Computed values

Within r2SCAN meta-GGA, Lu₂WO₆ (P2/c, No. 13) (at 300 K) is found to have a lattice thermal conductivity along the a axis within a single 100 nm grain of 3.3 W m⁻¹ K⁻¹, a single-grain lattice thermal conductivity κ_l (b axis, 100 nm grain) of 3.4 W m⁻¹ K⁻¹ and a lattice contribution to the thermal conductivity along c within one grain of size 100 nm of 3.2 W m⁻¹ K⁻¹. SrAl₂Sb₂ (R-3m, No. 166) (at 600 K) was studied in r²SCAN+rVV10, where its lattice thermal conductivity along the a axis within a single 100 nm grain equals 3.8 W m⁻¹ K⁻¹, its single-grain lattice thermal conductivity κ_l (b axis, 100 nm grain) equals 3.8 W m⁻¹ K⁻¹ and its lattice contribution to the thermal conductivity along c within one grain of size 100 nm equals 3.1 W m⁻¹ K⁻¹. K2BiScTe4 (P2/m) (at 300 K) was studied in r²SCAN+rVV10, where its lattice thermal conductivity along the a axis within a single 100 nm grain equals 1.5 W m⁻¹ K⁻¹, its single-grain lattice thermal conductivity κ_l (b axis, 100 nm grain) equals 1.9 W m⁻¹ K⁻¹ and its lattice contribution to the thermal conductivity along c within one grain of size 100 nm equals 1.1 W m⁻¹ K⁻¹. SrCo₃(P₂O₇)₂ (P2₁/c, No. 14) (at 300 K) was studied in r²SCAN+U, where its lattice thermal conductivity along the a axis within a single 100 nm grain equals 2.3 W m⁻¹ K⁻¹, its single-grain lattice thermal conductivity κ_l (b axis, 100 nm grain) equals 2.1 W m⁻¹ K⁻¹ and its lattice contribution to the thermal conductivity along c within one grain of size 100 nm equals 2.4 W m⁻¹ K⁻¹. Within r²SCAN+rVV10, PdS₂ (C2/m, No. 12) (at 300 K) is found to have a lattice thermal conductivity along the a axis within a single 100 nm grain of 0.68 W m⁻¹ K⁻¹, a single-grain lattice thermal conductivity κ_l (b axis, 100 nm grain) of 23 W m⁻¹ K⁻¹ and a lattice contribution to the thermal conductivity along c within one grain of size 100 nm of 8.9 W m⁻¹ K⁻¹. HfTiO4 (P1) (at 300 K) was studied in r2SCAN meta-GGA, where its lattice thermal conductivity along the a axis within a single 100 nm grain equals 2.9 W m⁻¹ K⁻¹, its single-grain lattice thermal conductivity κ_l (b axis, 100 nm grain) equals 2.2 W m⁻¹ K⁻¹ and its lattice contribution to the thermal conductivity along c within one grain of size 100 nm equals 2.8 W m⁻¹ K⁻¹. MgMn₂O₄ (I4₁/a, No. 88) (at 600 K) was studied in r²SCAN+U, where its lattice thermal conductivity along the a axis within a single 100 nm grain equals 5.1 W m⁻¹ K⁻¹, its single-grain lattice thermal conductivity κ_l (b axis, 100 nm grain) equals 5.1 W m⁻¹ K⁻¹ and its lattice contribution to the thermal conductivity along c within one grain of size 100 nm equals 6.0 W m⁻¹ K⁻¹. Cs₂MnTe₂ (Ibam, No. 72) (at 300 K) was studied in r²SCAN+rVV10, where its lattice thermal conductivity along the a axis within a single 100 nm grain equals 0.43 W m⁻¹ K⁻¹, its single-grain lattice thermal conductivity κ_l (b axis, 100 nm grain) equals 0.41 W m⁻¹ K⁻¹ and its lattice contribution to the thermal conductivity along c within one grain of size 100 nm equals 0.94 W m⁻¹ K⁻¹. LiInMo₃O₈ (P3m1, No. 156) (at 600 K) was studied in r²SCAN+U, where its lattice thermal conductivity along the a axis within a single 100 nm grain equals 6.2 W m⁻¹ K⁻¹, its single-grain lattice thermal conductivity κ_l (b axis, 100 nm grain) equals 6.2 W m⁻¹ K⁻¹ and its lattice contribution to the thermal conductivity along c within one grain of size 100 nm equals 3.1 W m⁻¹ K⁻¹. Y₃MnAlS₇ (P6₃, No. 173) (at 300 K) was studied in r2SCAN meta-GGA, where its lattice thermal conductivity along the a axis within a single 100 nm grain equals 1.2 W m⁻¹ K⁻¹, its single-grain lattice thermal conductivity κ_l (b axis, 100 nm grain) equals 1.2 W m⁻¹ K⁻¹ and its lattice contribution to the thermal conductivity along c within one grain of size 100 nm equals 1.8 W m⁻¹ K⁻¹. CaAlAsO (P6₃mc, No. 186) (at 600 K) was studied in r2SCAN meta-GGA, where its lattice thermal conductivity along the a axis within a single 100 nm grain equals 3.9 W m⁻¹ K⁻¹, its single-grain lattice thermal conductivity κ_l (b axis, 100 nm grain) equals 3.9 W m⁻¹ K⁻¹ and its lattice contribution to the thermal conductivity along c within one grain of size 100 nm equals 2.3 W m⁻¹ K⁻¹. MgCrO₄ (Cmcm, No. 63) (at 300 K) was studied in r2SCAN meta-GGA, where its lattice thermal conductivity along the a axis within a single 100 nm grain equals 9.8 W m⁻¹ K⁻¹, its single-grain lattice thermal conductivity κ_l (b axis, 100 nm grain) equals 5.9 W m⁻¹ K⁻¹ and its lattice contribution to the thermal conductivity along c within one grain of size 100 nm equals 5.6 W m⁻¹ K⁻¹. Within r²SCAN+rVV10, AgAlSiTe₄ (I-4, No. 82) (at 300 K) is found to have a lattice thermal conductivity along the a axis within a single 100 nm grain of 1.5 W m⁻¹ K⁻¹, a single-grain lattice thermal conductivity κ_l (b axis, 100 nm grain) of 1.5 W m⁻¹ K⁻¹ and a lattice contribution to the thermal conductivity along c within one grain of size 100 nm of 1.4 W m⁻¹ K⁻¹. ZnAl2Te4 (I-4) (at 600 K) was studied in r²SCAN+rVV10, where its lattice thermal conductivity along the a axis within a single 100 nm grain equals 1.9 W m⁻¹ K⁻¹, its single-grain lattice thermal conductivity κ_l (b axis, 100 nm grain) equals 1.9 W m⁻¹ K⁻¹ and its lattice contribution to the thermal conductivity along c within one grain of size 100 nm equals 2.0 W m⁻¹ K⁻¹. Within r²SCAN+rVV10, CsSnSe₂S (P-1, No. 2) (at 300 K) is found to have a lattice thermal conductivity along the a axis within a single 100 nm grain of 1.0 W m⁻¹ K⁻¹, a single-grain lattice thermal conductivity κ_l (b axis, 100 nm grain) of 0.71 W m⁻¹ K⁻¹ and a lattice contribution to the thermal conductivity along c within one grain of size 100 nm of 0.41 W m⁻¹ K⁻¹. Within r2SCAN meta-GGA, ZnMnScS₄ (Imma, No. 74) (at 600 K) (remark: metallic, and in good metals electrons carry most of the heat; the lattice part leaves out scattering by electrons, so may be too high) is found to have a lattice thermal conductivity along the a axis within a single 100 nm grain of 2.1 W m⁻¹ K⁻¹, a single-grain lattice thermal conductivity κ_l (b axis, 100 nm grain) of 1.9 W m⁻¹ K⁻¹ and a lattice contribution to the thermal conductivity along c within one grain of size 100 nm of 1.9 W m⁻¹ K⁻¹. Within r²SCAN+rVV10, TiSb3S8 (R-3m) (at 300 K) (remark: metallic, and in good metals electrons carry most of the heat; the lattice part leaves out scattering by electrons, so may be too high) is found to have a lattice thermal conductivity along the a axis within a single 100 nm grain of 4.3 W m⁻¹ K⁻¹, a single-grain lattice thermal conductivity κ_l (b axis, 100 nm grain) of 4.3 W m⁻¹ K⁻¹ and a lattice contribution to the thermal conductivity along c within one grain of size 100 nm of 0.85 W m⁻¹ K⁻¹. Within r²SCAN+U, ZnMnAsO6 (P-31c) (at 600 K) (remark: metallic, and in good metals electrons carry most of the heat; the lattice part leaves out scattering by electrons, so may be too high) is found to have a lattice thermal conductivity along the a axis within a single 100 nm grain of 2.7 W m⁻¹ K⁻¹, a single-grain lattice thermal conductivity κ_l (b axis, 100 nm grain) of 2.7 W m⁻¹ K⁻¹ and a lattice contribution to the thermal conductivity along c within one grain of size 100 nm of 1.9 W m⁻¹ K⁻¹. YBi2InO6 (P21/c) (at 300 K) was studied in r2SCAN meta-GGA, where its lattice thermal conductivity along the a axis within a single 100 nm grain equals 2.6 W m⁻¹ K⁻¹, its single-grain lattice thermal conductivity κ_l (b axis, 100 nm grain) equals 2.5 W m⁻¹ K⁻¹ and its lattice contribution to the thermal conductivity along c within one grain of size 100 nm equals 2.7 W m⁻¹ K⁻¹. Within r2SCAN meta-GGA, SrCa2N2 (P-3m1) (at 300 K) is found to have a lattice thermal conductivity along the a axis within a single 100 nm grain of 2.9 W m⁻¹ K⁻¹, a single-grain lattice thermal conductivity κ_l (b axis, 100 nm grain) of 2.9 W m⁻¹ K⁻¹ and a lattice contribution to the thermal conductivity along c within one grain of size 100 nm of 2.7 W m⁻¹ K⁻¹. α-PbO2-type GeO₂ (Pbcn, No. 60) (at 300 K) was studied in r2SCAN meta-GGA, where its lattice thermal conductivity along the a axis within a single 100 nm grain equals 15 W m⁻¹ K⁻¹, its single-grain lattice thermal conductivity κ_l (b axis, 100 nm grain) equals 13 W m⁻¹ K⁻¹ and its lattice contribution to the thermal conductivity along c within one grain of size 100 nm equals 18 W m⁻¹ K⁻¹. Within r²SCAN+U, hexagonal FeInO₃ (at 300 K) is found to have a lattice thermal conductivity along the a axis within a single 100 nm grain of 13 W m⁻¹ K⁻¹, a single-grain lattice thermal conductivity κ_l (b axis, 100 nm grain) of 13 W m⁻¹ K⁻¹ and a lattice contribution to the thermal conductivity along c within one grain of size 100 nm of 8.7 W m⁻¹ K⁻¹. Within r2SCAN meta-GGA, ordered Mg₀.₈₇₅Cd₀.₀₆₂₅Zn₀.₀₆₂₅O (P4/mmm, No. 123) (at 600 K) is found to have a lattice thermal conductivity along the a axis within a single 100 nm grain of 4.7 W m⁻¹ K⁻¹, a single-grain lattice thermal conductivity κ_l (b axis, 100 nm grain) of 4.7 W m⁻¹ K⁻¹ and a lattice contribution to the thermal conductivity along c within one grain of size 100 nm of 5.4 W m⁻¹ K⁻¹. Within r2SCAN meta-GGA, Tb₃FeAlS₇ (P6₃, No. 173) (at 300 K) is found to have a lattice thermal conductivity along the a axis within a single 100 nm grain of 0.54 W m⁻¹ K⁻¹, a single-grain lattice thermal conductivity κ_l (b axis, 100 nm grain) of 0.54 W m⁻¹ K⁻¹ and a lattice contribution to the thermal conductivity along c within one grain of size 100 nm of 0.74 W m⁻¹ K⁻¹.